Crystal & Space group & Theory & Result \\
\hline
Na$_{5}$PS & P4/mmm, #123 & r2SCAN & conventional cell volume 151.7 Å³; number of atoms in the cell 7; volume per atom 21.67 Å³ \\
TiSi2-type RuAl$_{2}$ & - & PET-MAD-S 1.6 (machine-learned potential) & conventional cell volume (24 atoms) 331.1 Å³ \\
CaCu$_{2}$Ge$_{2}$ & I4/mmm, #139 & r2SCAN & conventional cell volume 172.2 Å³; number of atoms in the cell 10; volume per atom 17.22 Å³ \\
Ca$_{6}$Ge$_{2}$SO & C2/m, #12 & r2SCAN & conventional cell volume 487.5 Å³; number of formula units Z 2 \\
Mg$_{2}$TaN$_{2}$ & P$\bar{3}$m1, #164 & r²SCAN+rVV10 & conventional cell volume (5 atoms) 62.05 Å³ \\
Sn$_{2}$ZnO$_{3}$ & C2/m, #12 & r2SCAN & conventional cell volume (24 atoms) 389.4 Å³; volume per atom 16.22 Å³ \\
HfZrBiAs & P$\bar{3}$m1, #164 & r2SCAN & conventional cell volume 182.1 Å³; number of formula units Z 2; volume per atom 22.76 Å³ \\
Mg$_{6}$MnS$_{8}$ & Fm$\bar{3}$m, #225 & r2SCAN & conventional cell volume 1100 Å³; number of atoms in the cell 60 \\
Tl$_{3}$AsS$_{4}$ & Pnma, #62 & r²SCAN0 & conventional cell volume (32 atoms) 919.0 Å³ \\
Co$_{4}$TiGeO$_{8}$ & Cm, #8 & PBE+U & conventional cell volume (Z = 2) 301.6 Å³ \\
YScAlN$_{3}$ & C2/c, #15 & r2SCAN & conventional cell volume (Z = 4) 278.6 Å³ \\
Al$_{6}$P$_{5}$As & C222, #21 & PBEsol & conventional cell volume 501.8 Å³; number of formula units Z 2 \\
Mo$_{2}$Ru & I4/mmm, #139 & PBEsol & conventional cell volume 89.27 Å³; number of formula units Z 2 \\
Mg$_{3}$Zn$_{3}$SeTe$_{5}$ & P3m1, #156 & PBEsol & conventional cell volume (12 atoms) 353.8 Å³ \\
PtPd$_{8}$Sn$_{2}$ & Immm, #71 & MACE-MPA-0 (machine-learned potential) & conventional cell volume 371.5 Å³; number of atoms in the cell 22 \\
ordered Al$_{0.25}$In$_{0.75}$Se$_{2}$ & Cm, #8 & r²SCAN+D3(BJ) & conventional cell volume (24 atoms) 604.6 Å³ \\